Calculated properties

Task: estimate the DFT (r2SCAN) result for C15 LaRh₂ in Fd3̄m.
Answer: unit cell volume (Z = 8) 447.8 Å³

Q: What does DFT (r2SCAN) give for Mn₄FeCo₃ in Immm?
A: The conventional cell volume is 193.4 Å³ and the number of formula units Z is 2.

Q: What does DFT (r2SCAN) give for Hf₂V₄Fe₃C₃ in C2/c?
A: The cell volume V is 583.2 Å³, the number of atoms in the cell is 48 and the volume per atom is 12.15 Å³.

Task: estimate the DFT (PBEsol) result for NaAlSn₂O₆ in R3.
Answer: cell volume V (hexagonal axes) 337.6 Å³ and number of formula units Z 3